[r²SCAN+U+rVV10] MnInBr2Cl (space group P21/m): electric field gradient Vzz at Mn = 0.85 ×10²¹ V/m², η of the EFG at Mn = 0.53, magnitude of the Mn quadrupole coupling constant = 6.80 MHz, highest Mn NQR frequency = 1.95 MHz, electric field gradient Vzz at In = -3.21 ×10²¹ V/m², η of the EFG at In = 0.30
[MN12-SX] CaBSi (space group P-6m2, No. 187), C_B, 25% C-doped: DOS near EF (about ±0.4 eV) = 0.283 states/eV per atom
[DFT-PBEsol] PtKO6I (space group P312, No. 149), -0.75% equibiaxial strain in (11-20): strain energy Es = 0.522 meV per atom, mean in-plane stress σ∥ (positive = tensile) = -0.718 GPa
[DFT-PBEsol] FeWMn6 (space group Amm2, No. 38) (remark: doubtful): mean atomic volume = 11.4 Å^3/atom
[DFT-PBEsol] ordered Ge0.5Si0.5O2 (space group Cmmm, No. 65) (remark: without LO-TO splitting): highest-frequency Γ mode without LO–TO splitting = 871 cm^-1
[r²SCAN-L] FeZnNa2F6 (space group Amm2, No. 38), superlattice, 2/2 stacking: net spin moment = 0.40 μB/atom
[r²SCAN + SOC] Ag2VO3F (space group P21/c): r2SCAN band gap with spin-orbit coupling = 1.75 eV
[DFT (LDA)] ceria (CeO2) (space group Fm-3m): ε(0) = 26.8 [measured: static permittivity 26 (cubic)]
[DFT (r2SCAN)] Mo2Ba4LiN7 (space group P2/c, No. 13): Bader partial charge averaged over Li sites = 0.88 e, Bader partial charge averaged over Ba sites = 1.45 e, Bader partial charge averaged over Mo sites = 2.09 e, Bader partial charge averaged over N sites = -1.55 e
[r²SCAN with HSE06 band edges] Mg6Se5S (space group C2/m, No. 12), vanadium on the magnesium site, Wyck. 4i, x/a = 0.26, y/b = 0, z/c = 0.75: 0–0 transition energy for electron capture starting from charge state +1 = 1.77 eV, lattice relaxation energy for electron capture by the +1 charge state = 0.42 eV, average phonon energy for electron capture in charge state +1 = 28 meV, lower limit of the Huang-Rhys parameter for electron capture at q = +1 = 15.1, configuration-coordinate crossing-point barrier for electron capture by the +1 charge state = 1.07 eV, luminescence band maximum for radiative capture of an electron by the defect with charge +1 = 1.35 eV
[DFT (r2SCAN)] ZnNb5Sb2 (space group I4/mcm, No. 140): bulk modulus B0 = 172 GPa
[DFT (r2SCAN)] AuPd12B4 (space group Im-3, No. 204): average Bader volume per Pd atom = 16.1 Å³, average Bader volume per Au atom = 17.5 Å³, average Bader volume per B atom = 6.2 Å³
[r²SCAN with HSE06 band edges] RbTmO2 (space group R-3m), interstitial O: zero-phonon line for hole capture in charge state -1 = 3.23 eV, relaxation energy for hole capture in charge state -1 = 2.56 eV
[r²SCAN+rVV10] NpYLi2Te4 (space group P2/m, No. 10): E_coh = 4.22 eV/atom, density = 6.05 g/cm³
[hybrid DFT (HSE06)] Cu2HgGeS2Te2 (space group Fmm2), (110) surface, 11.6 Å film: theoretical direct band gap = 1.389 eV
[r²SCAN with HSE06 band edges] rhombohedral LaGaO3 (space group R-3c), Mg on La's site, in the growth that favours it most (remark: further charges may be stable): formation energy ΔEf with the Fermi level at the center of the bandgap = 1.28 eV
[r²SCAN+rVV10] trigonal SnS2(0001) with a cubic ZrN(100) overlayer: shortest distance across the interface = 2.59 Å, potential step due to the interface dipole = -3.14 eV
[DFT (r2SCAN)] LiY3GeS7 (space group P63): theoretical lowest direct bandgap = 2.55 eV
[r²SCAN+rVV10] monolayer TiS3 on TaS2: rigid work of separation = 0.304 J m⁻², interlayer distance = 3.28 Å, work function Φ of the contact = 6.10 eV, vacuum level change (sheet-covered minus bare surface) = -0.467 eV
[r²SCAN+rVV10] BiCu2BaSb (space group P4/nmm, No. 129), 121Sb Mössbauer spectrum: Sb isomer shift relative to InSb = 1.55 mm/s, electric quadrupole interaction parameter eQV_zz for antimony = -0.70 mm/s, electric field gradient Vzz at Sb = 1.60 ×10²¹ V/m², η of the EFG at Sb = 0.00
[hybrid DFT (HSE06)] Sc4As2Se3 (space group C2/m, No. 12): theoretical band gap Eg = 0.70 eV
[DFT (r2SCAN)] Cu5Ga3 (space group Cmmm): plasma energy = 8.14 eV, root-mean-square Fermi velocity = 11.0 ×10⁵ m/s, ρ0 × λ = 8.59 ×10⁻¹⁶ Ω m², smallest intraband plasma frequency = 7.78 eV, largest principal value of ωp = 8.37 eV, electrical resistivity times electron mean free path (ρ·λ) for transport along the best axis = 8.30 ×10⁻¹⁶ Ω m²
[DFT (r2SCAN)] CaZn (space group Cmcm): SC gap = 0.035 meV, λL = 45 nm, coherence length = 2500 nm, Sommerfeld constant γ including the electron-phonon factor (1 + λ) = 5.1 mJ/(K² mol of formula units), density of states at the Fermi level for both spins = 0.77 per eV per atom, free-carrier plasma frequency = 5.1 eV
[DFT (r2SCAN)] Cu3Se8 (space group R-3, No. 148): real dielectric function ε1(633 nm) = 2.2, imaginary permittivity ε″ at 633 nm = 4.3